Crystal  Symmetry  System  Functional  Result  lab value
Ta4Nb3Fe  P4/mmm  -  DFT-r2SCAN  energy above hull 41 meV/atom; cohesive energy 6.96 eV/atom; states at Fermi level 1.05 per eV per atom; unenhanced Sommerfeld coefficient 19.76 mJ/(mol K²); density 12.81 g/cm³; formation energy with spin-orbit coupling 0.006 eV/atom  -
Au1 Ir1 La1 Sn2  P4/nmm  -  DFT-r2SCAN  energy above hull 0.0 meV/atom; cohesive energy 4.92 eV/atom; states at Fermi level 0.49 per eV per atom; unenhanced Sommerfeld coefficient 5.85 mJ/(mol K²); density 10.98 g/cm³; formation energy with spin-orbit coupling -0.713 eV/atom  -
Ta3V3Ir2  R32  -  DFT-r2SCAN  energy above hull 26 meV/atom; cohesive energy 7.04 eV/atom; states at Fermi level 0.43 per eV per atom; unenhanced Sommerfeld coefficient 8.16 mJ/(mol K²); density 14.68 g/cm³; formation energy with spin-orbit coupling -0.546 eV/atom  -
In2GaSn  Fm-3m  -  DFT-r2SCAN  energy above hull 137 meV/atom; cohesive energy 2.59 eV/atom; states at Fermi level 0.43 per eV per atom; unenhanced Sommerfeld coefficient 4.08 mJ/(mol K²); density 6.94 g/cm³; formation energy with spin-orbit coupling 0.138 eV/atom  -
Nb1 O8 Si2 Y1  I4̄m2  -  DFT-r2SCAN  lowest optical phonon at the zone centre (negative if imaginary) 118.8 cm⁻¹; mean linear thermal expansion coefficient at 300 K 2.972 10⁻⁶/K; mean Grüneisen parameter at 300 K 0.749; heat capacity at constant pressure at 300 K 200.3 J/(mol K); entropy at 298.15 K 170.6 J/(mol K)  -
Ir5 Rh1 Ti2  Amm2  -  DFT-r2SCAN  energy above hull 48 meV/atom; cohesive energy 7.02 eV/atom; states at Fermi level 0.70 per eV per atom; unenhanced Sommerfeld coefficient 13.28 mJ/(mol K²); density 16.87 g/cm³; formation energy with spin-orbit coupling -0.715 eV/atom  -
B1 Pt4  R3̄m  -  DFT-r2SCAN  energy above hull 25 meV/atom; cohesive energy 5.95 eV/atom; states at Fermi level 0.58 per eV per atom; unenhanced Sommerfeld coefficient 6.90 mJ/(mol K²); density 18.6 g/cm³; formation energy with spin-orbit coupling -0.140 eV/atom  -
Fe5 Mn1  P6₃mc  -  r2SCAN, harmonic  ratio of the lowest phonon gap's upper edge to its lower (1 if there is no gap) by r2SCAN 1; zero-point energy by r2SCAN 38.5 meV per atom; vibrational entropy at 298 K by r2SCAN 167.4 J/(mol K)  -
Ni1 Pt1  R3̄m  +2.25% isotropic strain within the (101̄0) plane  PBEsol+DMFT  electronic heat capacity coefficient γ 26.08 mJ/(mol K²)  unstrained Pt0.5Ni0.5 (alloy, disordered fcc, Fm-3m): Sommerfeld coefficient = 12.81 mJ/(mol K²) (polycrystal, disordered, low-temperature specific heat)
Ga1 V1 Zn1  P6₃/mmc  P = 1.5 GPa  PBEsol+DMFT  electronic heat capacity coefficient γ 28.035 mJ/(mol K²)  -
W4Ir5Ga  P4/mmm  -  DFT-r2SCAN  energy above hull 13 meV/atom; cohesive energy 7.36 eV/atom; states at Fermi level 0.35 per eV per atom; unenhanced Sommerfeld coefficient 8.3 mJ/(mol K²); density 19.99 g/cm³; formation energy with spin-orbit coupling -0.315 eV/atom  -
YPdGa2  Cmcm  -  PBEsol+DMFT  electronic heat capacity coefficient γ 4.020 mJ/(mol K²)  -